DFT results

According to r²SCAN, the sodium sulfide Na₂S (P4/nmm, no. 129) has a cell volume V of 130.3 Å³ and a number of atoms in the cell of 6. At the PET-OMat-S (machine-learned potential) level, the Cr-Rh-Co compound Cr₂RhCo (Fm-3m, no. 225) shows a cell volume V of 204.4 Å³, a number of atoms in the cell of 16 and a volume per atom of 12.77 Å³. At the vdW-DF3-opt2 level, P (P4₂/mnm, no. 136) shows a cell volume V of 71.78 Å³ and a number of atoms in the cell of 4. At the r²SCAN level, the Ta-Ti-Nb compound Ta₂TiNb₁₂ (I4/m, no. 87) shows a cell volume V (Z = 2) of 538.3 Å³. At the HSE level, BiLa₄P₂Te (P2/m, no. 10) shows a cell volume V of 248.1 Å³ and a number of formula units Z of 1. According to r2SCAN+rVV10, LiSb3O7 (Pc) has a cell volume V of 255.0 Å³ and a number of atoms in the cell of 22. According to PET-OMat-S (machine-learned potential), HgInPSe (R3m) has a cell volume V (hexagonal axes, 12 atoms) of 340.3 Å³ and a volume per atom of 28.36 Å³. According to PBE+D3(BJ), the tungsten ruthenium oxide WRuO₄ (P-6m2, no. 187) has a cell volume V (6 atoms) of 69.87 Å³. According to r²SCAN, Bi₂Dy₂Pr₂O₈BrCl (P4mm, no. 99) has a cell volume V of 284.3 Å³ and a number of atoms in the cell of 16. At the r2SCAN+rVV10 level, SrBa₅Te₂O₁₂ (I4₁/a, no. 88) shows a cell volume V (160 atoms) of 2565 Å³ and a volume per atom of 16.03 Å³. At the GGA-PBEsol level, the cerium yttrium scandium oxide Ce₂YScO₆ (P3m1, no. 156) shows a cell volume V of 135.1 Å³, a number of atoms in the cell of 10 and a volume per atom of 13.51 Å³. At the MACE-MPA-0 (machine-learned potential) level, Ge3Sn3N8 (Pm) shows a cell volume V of 207.5 Å³, a number of atoms in the cell of 14 and a volume per atom of 14.82 Å³. According to HSE, ZrSi2-type HfGe₂ has a cell volume V of 213.6 Å³ and a number of atoms in the cell of 12. According to GGA-PBEsol, the yttrium rhodium silicide YRh₂Si₂ (I4/mmm, no. 139) has a cell volume V of 159.7 Å³ and a number of atoms in the cell of 10. At the HSE level, PtAgCu2Al6 (P3m1) shows a cell volume V (Z = 1) of 158.9 Å³ and a volume per atom of 15.89 Å³. According to PET-OMat-S (machine-learned potential), the Ti-Nb-Cu compound Ti₂NbCu₃ (P3m1, no. 156) has a cell volume V of 89.36 Å³, a number of formula units Z of 1 and a volume per atom of 14.89 Å³.